Computed values

1. trigonal Au2BiInNi (P3m1, no. 156): r²SCAN volume of the conventional unit cell (Z = 2) 226.6 Å³, volume per atom 22.66 Å³
2. monoclinic Na2TiSi2O7·2H2O (C2, no. 5): r²SCAN volume of the conventional unit cell (72 atoms) 746.6 Å³
3. zinc-blende ZnS (F-43m): HSEsol volume of the conventional unit cell (Z = 4) 154.5 Å³
4. rhombohedral Mg3NiS4 (R-3m, no. 166): r²SCAN volume of the conventional unit cell (hexagonal axes, Z = 3) 402.5 Å³
5. monoclinic Si (C2/m, no. 12): PET-MAD-S 1.6 (machine-learned potential) volume of the conventional unit cell 260.3 Å³, number of atoms in the cell 12
6. cubic Mg3Ni2Ti (Fd-3m, no. 227): r²SCAN volume of the conventional unit cell (Z = 16) 1540 Å³, volume per atom 16.04 Å³
7. tetragonal Ag2MgSe4Sn (I-4, no. 82): r²SCAN+SOC volume of the conventional unit cell 438.5 Å³, number of formula units Z 2
8. triclinic CdOZnZr4 (P-1, no. 2): MACE-MPA-0 (machine-learned potential) volume of the conventional unit cell 261.8 Å³, number of formula units Z 2, volume per atom 18.70 Å³
9. Ga2AlN3 (P3m1): PET-OMat-S (machine-learned potential) volume of the conventional unit cell (6 atoms) 68.28 Å³, volume per atom 11.38 Å³
10. monoclinic KS2Sb (C2/c, no. 15): r²SCAN volume of the conventional unit cell 477.6 Å³, number of atoms in the cell 16, volume per atom 29.85 Å³
11. La3Si3Sb (P-1): r²SCAN volume of the conventional unit cell (56 atoms) 1565 Å³
12. cubic CoSi3 (Im-3, no. 204): r²SCAN volume of the conventional unit cell (32 atoms) 515.2 Å³
13. Al2TiO5 (Pnnm): HSE06 volume of the conventional unit cell 373.4 Å³, number of formula units Z 4
14. monoclinic Al2Au8Y (C2/m, no. 12): r²SCAN volume of the conventional unit cell (22 atoms) 400.6 Å³
15. monoclinic Ba3Sb4Zn2 (C2/m, no. 12): HISS volume of the conventional unit cell 603.8 Å³, number of atoms in the cell 18, volume per atom 33.55 Å³
16. cubic Ag2GeLi (Fm-3m, no. 225): PET-OMat-S (machine-learned potential) volume of the conventional unit cell 266.7 Å³, number of atoms in the cell 16
17. delta-TiH2 (Fm-3m): LDA volume of the conventional unit cell 81.82 Å³, number of atoms in the cell 12, volume per atom 6.818 Å³
18. trigonal S2SeSn2Te (P3m1, no. 156): rVV10 volume of the conventional unit cell 160.4 Å³, number of atoms in the cell 6
19. trigonal Au2In2Sb (P-3m1, no. 164): r²SCAN volume of the conventional unit cell 120.7 Å³, number of atoms in the cell 5
20. Ga5InN6 (P3m1): GFN1-xTB (tight binding) volume of the conventional unit cell (12 atoms) 162.9 Å³, volume per atom 13.58 Å³
21. cubic Cl6Cs2MnTl (Fm-3m, no. 225): SevenNet-l3i5 (machine-learned potential) volume of the conventional unit cell 1294 Å³, number of atoms in the cell 40
22. W2MoReS8 (Pm): rev-vdW-DF2 volume of the conventional unit cell 220.9 Å³, number of formula units Z 1, volume per atom 18.41 Å³
23. monoclinic Bi3Zr (P21/m, no. 11): r²SCAN+D4 volume of the conventional unit cell 1392 Å³, number of atoms in the cell 48
24. Co6PtNi (P-6m2): SevenNet-l3i5 (machine-learned potential) volume of the conventional unit cell (8 atoms) 92.06 Å³
25. TiV5 (C2/m): r²SCAN volume of the conventional unit cell 166.4 Å³, number of formula units Z 2
26. trigonal GeS4Se6Sn4 (P3m1, no. 156): MACE-MPA-0+D3(BJ) (machine-learned potential) volume of the conventional unit cell 355.0 Å³, number of atoms in the cell 15
27. tetragonal Nb2Ni (I4/mcm, no. 140): MS-PBEl volume of the conventional unit cell 185.3 Å³, number of formula units Z 4, volume per atom 15.45 Å³
28. orthorhombic BaO6PbTi2 (Amm2, no. 38): MACE-MPA-0 (machine-learned potential) volume of the conventional unit cell (20 atoms) 266.1 Å³
29. PtGe (Imm2): r²SCAN volume of the conventional unit cell 304.8 Å³, number of atoms in the cell 16
30. tetragonal As4BeSi2Zn (I-4, no. 82): PET-MAD-S 1.6 (machine-learned potential) volume of the conventional unit cell 323.6 Å³, number of atoms in the cell 16
31. tetragonal ordered Mg0.5Cd0.5S (P-4m2, no. 115): PBEsol volume of the conventional unit cell (8 atoms) 189.1 Å³, volume per atom 23.63 Å³
32. rock-salt YSb (Fm-3m): SCAN volume of the conventional unit cell (8 atoms) 238.1 Å³